First-principles data

K2CdPH [P2_1/m]
functional: r2SCAN
zz component of the Cd electric-field-gradient tensor in its principal axis system: 5.44 ×10²¹ V/m²
η of the EFG at Cd: 0.76
zz component of the P electric-field-gradient tensor in its principal axis system: -2.90 ×10²¹ V/m²
η of the EFG at P: 0.71
zz component of the H electric-field-gradient tensor in its principal axis system: 0.27 ×10²¹ V/m²
η of the EFG at H: 0.11

R-3m B13C2 (01-15) deposited on Fm-3m MgO (100)
functional: r2SCAN+rVV10
remark: this method failed a lab check: work of separation
work of separation: 1.32 J m-2

BePbZn2S4 [I-42m]
functional: LDA
calculated band-gap energy: 0.9 eV

ScNiPtIn [F-43m]
functional: r2SCAN
per-atom electron population of the occupied Sc(3d) states: 1.9
DOS-weighted average of E − EF over occupied Sc 3d states: -2.67 eV
per-atom electron population of the occupied Ni(3d) states: 8.9
DOS-weighted average of E − EF over occupied Ni 3d states: -1.71 eV
per-atom electron population of the occupied Pt(5d) states: 9.0
DOS-weighted average of E − EF over occupied Pt 5d states: -3.78 eV

P-6m2 WN(0001) on P63/mmc Ho(0001), fit 3
functional: r2SCAN+rVV10
work of separation: 6.38 J m-2
closest atomic contact across the interface: 2.12 Å
work function difference (WN minus Ho): 4.04 eV

Zr2Nb2C3 [C2/m]
functional: PBEsol+DMFT
largest persistent d-electron local moment in the paramagnet: 0.050 μB
max. instantaneous d moment: 1.669 μB
quasiparticle mass renormalisation: 1.050

CaSb3 [C2/m]
functional: r2SCAN+rVV10
N(EF): 0.18 per eV per atom

Tl2CrF5 [P4/mmm]
functional: HSE06
calculated band-gap energy: 4.3 eV

AgBi3O2(PO4)2 [P1], V_O center, Wyckoff position 1a (0.82, 0.35, 0.01)
functional: DD-RSH-CAM
remark: further charges may be stable
(+2/0) level relative to the valence band maximum: 3.08 eV
(+2/0) level's depth below the conduction band minimum: 1.98 eV

K4ScNp3Se8 [R-3m]
functional: r2SCAN+rVV10
unsigned on-site spin magnetic moment (Np, w/ SOC): 3.59 μB
net spin magnetic moment including spin–orbit interaction: 11.63 μB per formula unit

HfTiO4 (hafnium titanate) [P2/c], (010)-oriented surface, 2 O termination above Ti
functional: r2SCAN
calculated surface band gap: 2.79 eV

HfTi2P [Cmcm]
functional: r2SCAN
hafnium 5d density of states at the Fermi energy per eV per hafnium atom: 0.58
titanium 3d density of states at the Fermi energy per eV per titanium atom: 1.00
phosphorus 3p density of states at the Fermi energy per eV per phosphorus atom: 0.045

graphite/single-layer Bi2Se3
functional: r2SCAN+rVV10 with HSE06 band edges
remark: this method failed a lab check: a barrier's change between two contacts, against spectra
Schottky barrier height for holes: 1.517 eV

PrMn2Si2 [I4/mmm], (001)-oriented surface, Si termination above 2 Mn
functional: r2SCAN
work function Φ: 5.0 eV

NbNi3 on AlAs(001)
functional: r2SCAN with HSE06 band edges
remark: this method failed its lab check
Schottky barrier height for electrons: 1.03 eV
Schottky barrier height for holes: 0.96 eV

NaBa4U3O12 [Im-3m]
functional: r2SCAN+U
zz component of the Na electric-field-gradient tensor in its principal axis system: 0.00 ×10²¹ V/m²
zz component of the Ba electric-field-gradient tensor in its principal axis system: -1.69 ×10²¹ V/m²
η of the EFG at Ba: 0.00
absolute value of the nuclear quadrupole coupling constant of barium: 9.64 MHz
highest NQR transition frequency for Ba: 4.82 MHz